{"formula": "AuAgSn₂", "sg": "P2₁/m", "xc": "r2SCAN+SOC", "remark": "doubtful: it includes the strain energy of another functional's geometry", "E_form [eV/atom]": 0.02}
{"formula": "MnTiV₄O₁₂", "sg": "C2", "xc": "r2SCAN+U", "number of electrons in occupied 3d states per Mn atom": 5.1, "mean energy of the filled manganese 3d states measured from the valence band edge [eV]": -2.58, "number of electrons in occupied 3d states per Ti atom": 1.8, "mean energy of the filled titanium 3d states measured from the valence band edge [eV]": -4.83, "number of electrons in occupied 3d states per V atom": 2.9, "mean energy of the filled vanadium 3d states measured from the valence band edge [eV]": -4.29}
{"formula": "MgSnAsP", "sg": "I2₁2₁2₁", "case": "holes", "xc": "r2SCAN with spin–orbit coupling", "Seebeck coefficient at 600 K and a carrier concentration of 1e+18 cm⁻³ [μV K⁻¹]": 634, "Seebeck coefficient at 600 K and a carrier concentration of 1e+19 cm⁻³ [μV K⁻¹]": 438, "Seebeck coefficient at 600 K and a carrier concentration of 1e+20 cm⁻³ [μV K⁻¹]": 252, "Seebeck coefficient at 600 K and a carrier concentration of 1e+21 cm⁻³ [μV K⁻¹]": 109}
{"formula": "VMnIrNi", "sg": "Pmmm", "case": "-2% uniaxial strain parallel to [100]", "xc": "r2SCAN", "remark": "doubtful", "lowest ω_opt(Γ) (< 0 if imaginary) [cm^-1]": 158.5}
{"formula": "La₃YIr₂", "sg": "C2/m", "xc": "r2SCAN", "saturation magnetisation μ_0M_s [T]": 0.017, "spin polarisation P(EF) [%]": 2}
{"formula": "Rb₃AgBe₂F₈", "sg": "P3̄m1", "xc": "r2SCAN", "V/N [Å3/atom]": 15.8}
{"formula": "ScGa", "sg": "Cmmm", "xc": "r2SCAN", "dip position in the reflection spectrum [nm]": 670, "minimum reflectance of the dip [%]": 47}
{"formula": "ScTaFeRu", "sg": "F4̄3m", "xc": "r2SCAN with spin–orbit coupling", "local orbital moment on Ru for spin quantisation along the c axis [Bohr magnetons]": 0.003, "ruthenium orbital moment m_orb for S ∥ a [Bohr magnetons]": 0.003}
{"formula": "Pb₂CaNAs", "sg": "P4/mmm", "xc": "MS2", "density of states N(E) averaged over approximately EF ± 0.2 eV [states/eV per atom]": 0.378}
{"formula": "Ir₂CoGa", "sg": "P4/mmm", "xc": "r2SCAN", "plasma frequency [eV]": 4.68, "root-mean-square Fermi velocity [×10⁵ m/s]": 3.93, "resistivity–mean free path product (ρλ) [×10⁻¹⁶ Ω m²]": 13.5, "minimum plasma energy ħω_p [eV]": 4.05, "maximum plasma frequency [eV]": 4.96, "resistivity × MFP along the best axis [×10⁻¹⁶ Ω m²]": 11.4}
{"formula": "InHf₃F₁₅", "sg": "R3̄c", "xc": "HSE06", "theoretical minimum direct energy gap [eV]": 8.55, "theoretical band gap including spin-orbit coupling [eV]": 8.55, "theoretical lowest direct bandgap including spin-orbit interaction [eV]": 8.55}
{"formula": "SrCaMg₂Sn₂", "sg": "P3m1", "case": "n-type conduction", "xc": "HSE06 with spin–orbit coupling", "(S²σ/τ)_max at room temperature [×10¹⁰ W/(m K² s)]": 4.8, "(S²σ/τ)_max at T = 600 K [×10¹⁰ W/(m K² s)]": 17, "(S²σ/τ)_max at T = 900 K [×10¹⁰ W/(m K² s)]": 34}